Calculated properties

r2SCAN+rVV10 gives the (010) surface of Ba3Al2Se6 (C2/c) (ending in Ba over 2 Se, from the bulk band edges) a surface ionization energy of 4.00 eV.
DFT-r2SCAN gives interstitial K in amorphous La2Si2O7 (mean over sites, Fermi level at the valence band's top, against bcc K) (remark: the same calculation in HSE06 failed its lab check; a learned potential made the glass) a formation energy (charge +1) of -3.48 eV and a formation energy (charge 0) of 0.62 eV.
DFT-r2SCAN gives Sc6PdIn5 (Cmmm, No. 65) a mean Bader charge (Sc) of 1.34 e, a mean Bader charge (Pd) of -1.66 e and a mean Bader charge (In) of -1.28 e.
DFT-r2SCAN gives NiRhIn2 (P4/mmm, No. 123) a unscreened plasma energy of free electrons of 5.26 eV, a least unscreened plasma energy over polarisations of 5.10 eV, a lowest plasmon of 12.05 eV, a plasmonic quality −ε1/ε2 at 633 nm of 0.10, a sunlight absorbed by an opaque piece of 43 % and a daylight through a 10 nm film of 38 %.
r2SCAN+rVV10 predicts that LaS (100) (Fm-3m) on Dy (10-10) (P63/mmc) has a work of separation of 1.37 J/m², a shortest distance across of 2.77 Å and a contact potential of -1.44 eV.
DFT-r2SCAN gives CuAu14Al (Amm2, No. 38) a nearest neighbours (Au–Al) of 2.70 Å, a nearest neighbours (Cu–Au) of 2.71 Å and a nearest neighbours (Au–Au) of 2.84 Å.
optB88-vdW predicts that 211 MAX phase vanadium aluminum carbide has a lowest optical phonon at the zone centre (negative if imaginary) of 95.62 cm⁻¹.
r2SCAN+rVV10 gives PuCdSb2 (P4/nmm, No. 129) a field gradient Vzz (Cd) of -3.25 ×10²¹ V/m² and a field gradient's asymmetry (Cd) of 0.00.